[DFT (r2SCAN)] Rb₂GeBr₂I₂ (I4/mmm): volume of the conventional unit cell = 554.2 Å³, number of formula units Z = 2, volume per atom = 39.58 Å³
[DFT (r2SCAN)] SnZrPb₂O₆ (R3m): volume of the unit cell (hexagonal axes) = 428.3 Å³, number of atoms in the cell = 30